Calculated properties

Cs5Cd2Tl11 (Cm) by r²SCAN+rVV10 → unit cell volume (Z = 2) 1368 Å³
wurtzite InN (P63mc) by optB88-vdW → unit cell volume (Z = 2) 65.25 Å³
Pb3Sn2MgS6 (C2/m) by PBEsol0 → unit cell volume 572.7 Å³, number of formula units Z 2, volume per atom 23.86 Å³
Pt2ScSrZn (I-4m2, No. 119) by HISS → unit cell volume 214.1 Å³, number of formula units Z 2
F6Hg3O2Si (P-3m1, No. 164) by HSE06+D3 → unit cell volume (Z = 1) 187.4 Å³
MgRuZn (Imma) by PBEsol → unit cell volume 186.0 Å³, number of formula units Z 4
C4H3BrN2 (P21/c) by r²SCAN+D3(BJ) → unit cell volume (Z = 4) 487.2 Å³
BiCuIP (R3m, No. 160) by PBEsol → unit cell volume (hexagonal axes, 12 atoms) 300.1 Å³
Ru3S5Se (P21, No. 4) by r2SCAN → unit cell volume 553.0 Å³, number of atoms in the cell 36
N3NbZr2 (R3m, No. 160) by r2SCAN → unit cell volume (hexagonal axes) 208.1 Å³, number of atoms in the cell 18
BaK2Mo2O8 (R-3m, No. 166) by r2SCAN → unit cell volume (hexagonal axes, 39 atoms) 667.3 Å³
Au2Cu4Pt (I4/mmm, No. 139) by r2SCAN → unit cell volume (Z = 2) 212.6 Å³
Al5As6Ga2InP2 (Pm, No. 6) by PBEsol → unit cell volume 364.7 Å³, number of formula units Z 1, volume per atom 22.79 Å³
CdSn4Te5 (P-6m2, No. 187) by PBEsol → unit cell volume 754.4 Å³, number of formula units Z 2
BiLi5S4 (P21/m, No. 11) by r²SCAN+rVV10 → unit cell volume (20 atoms) 367.6 Å³, volume per atom 18.38 Å³
Fe3Ga2Mn6SiTi6 (P-3m1, No. 164) by r2SCAN → unit cell volume (Z = 1) 249.7 Å³
KLi2SbS4 (I-42m) by r²SCAN+D3(BJ) → unit cell volume (16 atoms) 372.1 Å³
ReTc2Ti (I4/mmm, No. 139) by r2SCAN → unit cell volume (16 atoms) 233.8 Å³, volume per atom 14.61 Å³
Ag2Au2In3Sn5 (Fmm2, No. 42) by r2SCAN → unit cell volume 1187 Å³, number of formula units Z 4, volume per atom 24.72 Å³
Ga3Al4As7 (I-4m2) by PET-MAD-S 1.6+D3(BJ) (machine-learned potential) → unit cell volume (Z = 2) 630.9 Å³, volume per atom 22.53 Å³
AlAs3B2N6 (Amm2, No. 38) by rev-vdW-DF2 → unit cell volume 282.4 Å³, number of atoms in the cell 24
CdMgPd3Si (R3m, No. 160) by HSE06 → unit cell volume (hexagonal axes) 291.7 Å³, number of formula units Z 3
LiTaTe2 (P63/mmc, No. 194) by optB88-vdW → unit cell volume 183.4 Å³, number of formula units Z 2, volume per atom 22.92 Å³
C5H5NICl (P21/m, No. 11) by r²SCAN+rVV10 → unit cell volume (Z = 2) 359.8 Å³
HO3RbTi (Ama2, No. 40) by r2SCAN → unit cell volume (Z = 4) 371.8 Å³
NaO3W (P-1, No. 2) by r2SCAN → unit cell volume 934.4 Å³, number of atoms in the cell 80
OSSn (P4/nmm, No. 129) by LDA → unit cell volume (Z = 2) 91.49 Å³
orthorhombic GeS by r²SCAN+rVV10 → unit cell volume (8 atoms) 168.6 Å³
Fe2CoPt3 (P2/m) by r2SCAN → unit cell volume (Z = 1) 82.51 Å³
LiO3Os (R-3c, No. 167) by PBEsol → unit cell volume (hexagonal axes) 291.9 Å³, number of formula units Z 6
MoReS2Se2 (P-6m2, No. 187) by PBE+D3(BJ) → unit cell volume 111.9 Å³, number of atoms in the cell 6
YInGaAlAs4 (Pm) by optPBE-vdW → unit cell volume (Z = 1) 223.1 Å³